Q: What does PBEsol+DMFT give for Nb$_{2}$CN (space group P3m1, No. 156)?
A: The Sommerfeld parameter γ is 7.452 mJ/(mol K²).

Task: estimate the DFT-r2SCAN result for Cu$_{3}$TaTeSe$_{2}$S (space group Cm, No. 8).
Answer: vibrational entropy S$_{vib}$ at T = 50 K 39.2 J/(mol K), vibrational entropy S$_{vib}$ at T = 100 K 108.8 J/(mol K), vibrational entropy S$_{vib}$ at T = 200 K 216.8 J/(mol K), vibrational entropy S$_{vib}$ at T = 298 K 289.6 J/(mol K), vibrational entropy S$_{vib}$ at T = 600 K 424.8 J/(mol K) and vibrational entropy S$_{vib}$ at T = 1000 K 525.6 J/(mol K)

Q: What does PET-MAD, harmonic, on a structure that the potential relaxed and DFT didn't give for SrZn$_{2}$MoN$_{4}$ (space group Pmn2$_{1}$, No. 31)?
A: The edge ratio ν$_{high}$/ν$_{low}$ of the lowest-lying vibrational band gap predicted by an ML potential (1 for a gapless spectrum) is 1.21, the MLIP zero-point energy E$_{ZPE}$ is 64.8 meV atom⁻¹ and the vibrational entropy at 298 K by a learned potential is 172.8 J/(mol K).

Task: estimate the r2SCAN+rVV10 result for AgSn$_{2}$SeS$_{3}$ (space group R$\bar{3}$m, No. 166).
Answer: E$_{hull}$ 54 meV atom⁻¹, cohesive energy 3.53 eV/atom, density of states at the Fermi level 0.43 per eV per atom, bare Sommerfeld coefficient 7.00 mJ/(mol K²), D$_{calc}$ 5.19 g/cm³ and DFT+SOC formation energy -0.377 eV/atom